BC8 silicon by r²SCAN → unit cell volume (16 atoms) 293.1 Å³, volume per atom 18.32 Å³
V4NbC4 (I4/m) by SG4 → cell volume (Z = 2) 181.4 Å³, volume per atom 10.08 Å³
orthorhombic Sr3Ba2Cl9 (#59) by r²SCAN+rVV10 → cell volume (Z = 2) 777.6 Å³, volume per atom 27.77 Å³
Ca2NCl (R-3m) by r²SCAN+rVV10 → unit cell volume (hexagonal axes) 224.2 Å³, number of atoms in the cell 12
monoclinic MgZn2Au8 (#12) by r²SCAN → cell volume V 370.4 Å³, number of atoms in the cell 22
Cu(BF4)F2 (C2/m) by r²SCAN → unit cell volume (Z = 4) 383.7 Å³
monoclinic NH4Cu2Mg2Br7 (#7) by HSEsol → unit-cell volume 707.5 Å³, number of atoms in the cell 32
hexagonal AlInNb4C2 (#187) by PET-OMat-S (machine-learned potential) → volume of the conventional unit cell 123.7 Å³, number of formula units Z 1
SnGeSi2O8 (Immm) by WC → volume of the unit cell 227.5 Å³, number of formula units Z 2
CaRh2Al2 (P4/mbm) by BEEF-vdW → cell volume V 166.1 Å³, number of atoms in the cell 10
Hf2Ti2O (P4/mmm) by MACE-MPA-0 (machine-learned potential) → unit cell volume (5 atoms) 80.69 Å³
Ti4AuGa3 (P4/mmm) by MACE-MPA-0 (machine-learned potential) → unit cell volume 128.7 Å³, number of atoms in the cell 8, volume per atom 16.09 Å³
monoclinic TiSrN2O8 (#15) by r²SCAN → cell volume 552.5 Å³, number of atoms in the cell 48, volume per atom 11.51 Å³
trigonal BiLi2I2 (#164) by r²SCAN+rVV10 → unit cell volume (Z = 2) 333.1 Å³, volume per atom 33.31 Å³
orthorhombic Ga3In2AsSb4 (#44) by GGA-PBEsol → conventional cell volume 592.7 Å³, number of atoms in the cell 20
cubic InIrFeTi (#216) by r²SCAN → volume of the conventional unit cell 235.9 Å³, number of atoms in the cell 16, volume per atom 14.75 Å³
InAlTe2 (Cm) by GGA-PBEsol → unit cell volume (16 atoms) 472.0 Å³, volume per atom 29.50 Å³
Na2PaSnSe4 (P2/m) by r²SCAN+rVV10 → cell volume V 211.0 Å³, number of atoms in the cell 8
rhombohedral GaInMgSiO6 (#146) by HSE → cell volume V (hexagonal axes, 30 atoms) 295.3 Å³
RbMgScTe3 (P21/m) by r²SCAN+rVV10 → unit cell volume (12 atoms) 413.5 Å³
rhombohedral In8AgCr (#166) by r²SCAN → cell volume (hexagonal axes, Z = 3) 834.3 Å³, volume per atom 27.81 Å³
trigonal Bi2STeF2 (#156) by PET-MAD-S 1.6+D3(BJ) (machine-learned potential) → unit cell volume 145.3 Å³, number of formula units Z 1
tetragonal CuAg2SbSe4 (#121) by GGA-PBEsol → volume of the conventional unit cell 400.1 Å³, number of formula units Z 2
Sr2YNbO6 (Fm-3m) by r²SCAN → unit cell volume 581.2 Å³, number of atoms in the cell 40, volume per atom 14.53 Å³